Simulation summary

crystal; symmetry; theory; remark; result
monoclinic CuBSeS; No. 9; r²SCAN with spin–orbit coupling; -; S_undoped(900 K) with DOS scattering -632 uV/K
hexagonal LaCuSi; No. 194; r²SCAN with spin–orbit coupling; The undoped crystal's own electrons and holes change the coefficient by 10 μV/K or more up to 10²¹ per cm³ at 300 K, up to 10²¹ at 600 K and up to 10²¹ at 900 K, and the second set's often at heavier doping and lower temperature too. Those values, of which some even have their sign reversed, hang on the overlap, and on giving electrons and holes the same relaxation time. r2SCAN can close a real gap. HSE06 gives these bands no gap; "S_undoped(300 K) with DOS scattering 20 uV/K; S_undoped(600 K) with DOS scattering 30 uV/K; S_undoped(900 K) with DOS scattering 28 uV/K"
Sr2ZnAsN; P21/m; r²SCAN with spin–orbit coupling; The undoped crystal's own electrons and holes change the coefficient by 10 μV/K or more up to 10¹⁸ per cm³ at 900 K, and the second set's often at heavier doping and lower temperature too. Those values hang on the gap, and on giving electrons and holes the same relaxation time. r2SCAN usually makes a gap too narrow; "S_undoped(600 K) with DOS scattering 852 uV/K; S_undoped(900 K) with DOS scattering 583 uV/K"
tetragonal Ca2Bi; No. 139; HSE06 with spin–orbit coupling; -; "S_undoped(300 K) with DOS scattering -560 uV/K; S_undoped(600 K) with DOS scattering -399 uV/K; S_undoped(900 K) with DOS scattering -302 uV/K"